| formula | symmetry | theory | result |
|---|---|---|---|
| fingerite (Cu11V6O26) | - | r2SCAN shifted to the HSE06 gap | long-wavelength limit of the optical refractive index n_∞ 2.26; electronic contribution to the dielectric constant 5.11; refractive index n (λ = 589 nm) 2.38; Δn (long-wavelength limit) 0.144; double refraction for 589 nm light 0.151; Abbe coefficient 12 |
| Gd1 Se2 Tl1 | R-3m | r2SCAN+rVV10 shifted to the HSE06 gap | long-wavelength limit of the optical refractive index n_∞ 2.75; electronic contribution to the dielectric constant 7.55; refractive index n (λ = 589 nm) 3.03; Δn (long-wavelength limit) 0.068; double refraction for 589 nm light 0.081; direct-transition absorption onset at α = 1 × 10⁴ cm⁻¹ 2.68 eV |